Mn₂Co₃Sb₂ (space group R3m); r2SCAN; largest atomic moment: 3.65 μB; magnetisation: 1.04 T; size of the spin polarisation at Fermi level: 72 %; lead of parallel spins over the best other order: 22 meV per magnetic atom [measured: Co1.5MnSb (alloy, L2_1/C1_b): saturation moment per atom = 1.4 μB]
LaNi₄In₆ (space group I4̄2m); r2SCAN; unscreened plasma energy of free electrons: 2.19 eV; least unscreened plasma energy over polarisations: 1.97 eV; lowest plasmon: 12.13 eV; sunlight absorbed by an opaque piece: 43 %; daylight through a 10 nm film: 17 %; width of hyperbolic range: 0.00 eV
Y₂MnGe₄O₁₂ (space group Cmme); r2SCAN+U and HSE06; static dielectric constant: 12.1
YbPdSn₂ (space group Cmcm); r2SCAN; formation energy: -0.70 eV/atom